hexagonal diamond Si [P63/mmc], at 8 GPa
functional: rSCAN
electron band mass: 0.26 m₀
experiment: Si (phase not stated) at ambient pressure: electron mass = 0.19 m_e (lowest value of the anisotropic mass)

Ir3Pt [#187]
functional: PBEsol
ρλ figure of merit for basal-plane transport: 4.578 10⁻¹⁶ Ω m²
(ρλ)_c: 4.200 10⁻¹⁶ Ω m²

CsIrS2 [#166]
functional: r²SCAN+rVV10
ΔHf: -0.84 eV/atom

manganese(II) hydrogen carbonate [#61]
functional: PBEsol+DMFT at 600 K
smaller of the magnetic-ion shares of the valence and conduction band edge states in DMFT, taken as 0 when no gap exists or a wide band sets it: 4 %
site-averaged persistent magnetic moment μ_Mn in DMFT: 4.9 μB